First-principles data

When Ba3 Bi1 Na1 O6 (space group R-3c) is calculated with DFT (r2SCAN), the electron Frohlich coupling is 2.45, the electron polaron binding is 124 meV, the electron polaron mass is 0.96 m_e, the hole Frohlich coupling is 5.00 and the hole polaron binding is 265 meV.
When half-Heusler TaRhSn is calculated with DFT (r2SCAN), the electron Frohlich coupling is 0.201, the electron polaron binding is 6.2 meV, the electron polaron mass is 0.29 m_e, the hole Frohlich coupling is 0.377, the hole polaron binding is 12 meV and the hole polaron mass is 1.2 m_e.
We ran DFT (r2SCAN) on B4 F2 O6 Sr1 (space group P-1) and found that its electron Frohlich coupling is 2.93, its electron polaron binding is 211 meV, its electron polaron mass is 1.2 m_e, its hole Frohlich coupling is 14.7 and its mean longitudinal polar phonon is 69 meV.
When alpha-cesium fluorosulfite is calculated with DFT (r2SCAN), the electron Frohlich coupling is 14.8, the hole Frohlich coupling is 17.9 and the mean longitudinal polar phonon is 24 meV.
We ran DFT (r2SCAN) on Ba3 Cl3 F6 In1 (space group P6_3/m) and found that its electron Frohlich coupling is 4.67, its electron polaron binding is 161 meV, its electron polaron mass is 2.6 m_e, its hole Frohlich coupling is 9.11 and its mean longitudinal polar phonon is 32 meV.
We ran r2SCAN+rVV10 and r2SCAN on anti-PbCl2-type cesium selenide and found that its electron Frohlich coupling is 2.40, its electron polaron binding is 37 meV, its electron polaron mass is 0.48 m_e and its mean longitudinal polar phonon is 15 meV.
We ran DFT (r2SCAN) on Al2 F2 O8 P2 Sr1 (space group P2_12_12_1) and found that its electron Frohlich coupling is 3.61, its electron polaron binding is 217 meV, its electron polaron mass is 1.4 m_e, its hole Frohlich coupling is 12.8 and its mean longitudinal polar phonon is 57 meV.
When O6 Pd1 Sr2 Te1 (space group C2/m) is calculated with DFT (r2SCAN), the electron Frohlich coupling is 4.27, the electron polaron binding is 245 meV and the mean longitudinal polar phonon is 55 meV.
When MgRh2SnO6 (space group R3) is calculated with DFT (r2SCAN), the electron Frohlich coupling is 0.846, the electron polaron binding is 52 meV, the electron polaron mass is 1.7 m_e and the mean longitudinal polar phonon is 61 meV.
When molybdomenite (lead selenite) is calculated with DFT (r2SCAN), the electron Frohlich coupling is 3.03, the electron polaron binding is 107 meV, the electron polaron mass is 1.0 m_e, the hole Frohlich coupling is 6.34 and the mean longitudinal polar phonon is 34 meV.
We ran DFT (r2SCAN) on Ti(PO4)F (space group C2/c) and found that its electron Frohlich coupling is 4.31, its electron polaron binding is 411 meV, its hole Frohlich coupling is 6.40 and its mean longitudinal polar phonon is 89 meV.
When S2 Sb2 Se1 (space group R-3m) is calculated with r2SCAN+rVV10 and r2SCAN, the electron Frohlich coupling is 0.662, the electron polaron binding is 15 meV, the electron polaron mass is 0.24 m_e and the mean longitudinal polar phonon is 25 meV.
We ran r2SCAN+rVV10 and r2SCAN on Ba1 S2 Zn1 (space group Pnma) and found that its electron Frohlich coupling is 1.98, its electron polaron binding is 62 meV, its electron polaron mass is 0.84 m_e and its mean longitudinal polar phonon is 31 meV.
We ran DFT (r2SCAN) on Ag2 In2 S5 Zn1 (space group Cm) and found that its electron Frohlich coupling is 0.391, its electron polaron binding is 14 meV, its electron polaron mass is 0.16 m_e, its hole Frohlich coupling is 1.11, its hole polaron binding is 39 meV and its hole polaron mass is 1.1 m_e.
When Ba2PtZrO6 (space group Fm-3m) is calculated with DFT (r2SCAN), the electron Frohlich coupling is 1.69, the electron polaron binding is 110 meV, the hole Frohlich coupling is 3.26 and the hole polaron binding is 217 meV.
When MgSeO3 (space group Pnma) is calculated with DFT (r2SCAN), the electron Frohlich coupling is 3.30, the electron polaron binding is 238 meV, the hole Frohlich coupling is 3.87, the hole polaron binding is 283 meV and the hole polaron mass is 6.9 m_e.
We ran DFT (r2SCAN) on silver diphosphide (space group P2_1/c) and found that its electron Frohlich coupling is 0.101, its electron polaron binding is 1.7 meV, its electron polaron mass is 0.41 m_e, its hole Frohlich coupling is 0.099, its hole polaron binding is 1.7 meV and its hole polaron mass is 0.34 m_e.
We ran DFT (r2SCAN) on Bi1 La1 O2 Se1 (space group P2_1/m) and found that its electron Frohlich coupling is 2.18, its electron polaron binding is 89 meV, its electron polaron mass is 1.4 m_e, its hole Frohlich coupling is 2.94, its hole polaron binding is 120 meV and its mean longitudinal polar phonon is 39 meV.
We ran DFT (r2SCAN) on zinc sulfide (space group P6_3mc) and found that its electron Frohlich coupling is 0.525, its electron polaron binding is 22 meV and its electron polaron mass is 0.21 m_e.
We ran r2SCAN+rVV10 and r2SCAN on K3 Na1 Se8 Sn3 (space group P4/nbm) and found that its electron Frohlich coupling is 1.23, its electron polaron binding is 26 meV, its electron polaron mass is 0.49 m_e and its mean longitudinal polar phonon is 21 meV.
We ran DFT (r2SCAN) on Ba3 O9 W2 (space group R-3c) and found that its electron Frohlich coupling is 7.15, its hole Frohlich coupling is 7.92 and its mean longitudinal polar phonon is 44 meV.
When S1 Sc2 Se2 (space group C2/m) is calculated with DFT (r2SCAN), the electron Frohlich coupling is 1.54, the electron polaron binding is 62 meV, the electron polaron mass is 1.5 m_e, the hole Frohlich coupling is 1.00, the hole polaron binding is 40 meV and the hole polaron mass is 0.55 m_e.
When Ag3 S4 Sb1 (space group I-42m) is calculated with DFT (r2SCAN), the electron Frohlich coupling is 0.227, the electron polaron binding is 5.8 meV, the electron polaron mass is 0.12 m_e, the hole Frohlich coupling is 0.534, the hole polaron binding is 14 meV and the mean longitudinal polar phonon is 25 meV.
We ran DFT (r2SCAN) on sodium yttrium borohydride (space group C222_1) and found that its electron Frohlich coupling is 7.11 and its mean longitudinal polar phonon is 26 meV.